DFT results

compound & space group & theory & inelastic lifetime τ of 2 eV electrons in the G0W0 approximation [fs] & G0W0 electron inelastic scattering length at 2 eV [nm] & G0W0 electron inelastic scattering length at 5 eV [nm] & G0W0 quasiparticle lifetime of holes 2 eV below the Fermi level [fs] & inelastic scattering length of holes at 2 eV in the G0W0 approximation [nm] \\
\hline
Ag4CdSn & F-43m & G0W0@r²SCAN & 10.9 & 12.5 & 2.9 & 10.7 & 9.4 \\